We ran BEEF-vdW on BaScRhO6 (P312, no. 149) and found that its conventional cell volume (Z = 1) is 145.1 Å³ and its volume per atom is 16.13 Å³.
We ran r2SCAN meta-GGA on NaY(CO3)2 (C2/c, no. 15) and found that its unit cell volume (Z = 4) is 489.2 Å³.
When Cr2Bi3 (Pm) is calculated with r2SCAN+rVV10, the cell volume is 2112 Å³ and the number of atoms in the cell is 80.
When MgCd5Se6 (P-62m, no. 189) is calculated with PET-OMat-S (machine-learned potential), the volume of the unit cell (12 atoms) is 335.2 Å³.
When TaNb4 (C2/m) is calculated with r2SCAN meta-GGA, the cell volume (10 atoms) is 180.3 Å³.
When MoRu8 (I4/mmm, no. 139) is calculated with BEEF-vdW, the volume of the conventional unit cell is 255.2 Å³ and the number of atoms in the cell is 18.
When Rb2ZnOS (Cmc2_1, no. 36) is calculated with DFT (PBE), the volume of the conventional unit cell (20 atoms) is 547.2 Å³.
We ran DFT-LDA on Y4P3Bi (Pm-3m) and found that its unit cell volume is 187.8 Å³ and its number of atoms in the cell is 8.
We ran rSCAN on Sr6Pb2SO (Fm-3m, no. 225) and found that its cell volume is 1271 Å³, its number of atoms in the cell is 40 and its volume per atom is 31.77 Å³.
We ran r2SCAN meta-GGA on antiperovskite Ni3GaN and found that its volume of the unit cell is 52.50 Å³ and its number of atoms in the cell is 5.
We ran r2SCAN+D3(BJ) on TiPtS4 (P-3m1, no. 164) and found that its volume of the unit cell is 229.3 Å³ and its number of formula units Z is 2.
We ran PET-OMat-S (machine-learned potential) on YIn2N3 (C2/c, no. 15) and found that its unit cell volume is 327.1 Å³, its number of formula units Z is 4 and its volume per atom is 13.63 Å³.
We ran HSE06 hybrid DFT on RbKCdO2 (I4mm, no. 107) and found that its cell volume V (Z = 2) is 235.8 Å³.
When MgPb2SnSe4 (P2/m, no. 10) is calculated with DFT (PBEsol), the unit cell volume is 207.3 Å³ and the number of formula units Z is 1.
We ran HSE06 hybrid DFT on MgCrF6 (R-3, no. 148) and found that its volume of the unit cell (hexagonal axes, Z = 3) is 310.2 Å³.
We ran r2SCAN+U on Cs3NiO2(O2)2 (P-1, no. 2) and found that its conventional cell volume is 457.0 Å³ and its number of atoms in the cell is 20.
We ran DFT (PBEsol) on HfSi3C3Sn (Cm) and found that its cell volume V (16 atoms) is 220.0 Å³.
When Ca7H12Cl2 (P-6, no. 174) is calculated with r2SCAN meta-GGA, the cell volume V is 274.3 Å³ and the number of formula units Z is 1.
When Hf2NbGe (P4/mmm, no. 123) is calculated with r2SCAN meta-GGA, the volume of the conventional unit cell is 75.35 Å³, the number of formula units Z is 1 and the volume per atom is 18.84 Å³.
We ran PET-OMat-S (machine-learned potential) on Ta3Co8Al (R3m) and found that its volume of the unit cell (hexagonal axes) is 447.0 Å³, its number of atoms in the cell is 36 and its volume per atom is 12.42 Å³.
When YLuAl2O6 (P-3m1, no. 164) is calculated with DFT (PBE), the unit cell volume is 117.0 Å³, the number of atoms in the cell is 10 and the volume per atom is 11.70 Å³.
We ran PET-OMat-S (machine-learned potential) on Hf2NiSi2 (P4/mbm, no. 127) and found that its unit cell volume (Z = 2) is 157.8 Å³ and its volume per atom is 15.78 Å³.
When CoPtNiSi3 (R3m) is calculated with DFT (PBEsol), the cell volume V (hexagonal axes, 18 atoms) is 241.2 Å³.
When ZnSbP (I2_12_12_1, no. 24) is calculated with DFT-LDA, the unit cell volume is 256.2 Å³, the number of formula units Z is 4 and the volume per atom is 21.35 Å³.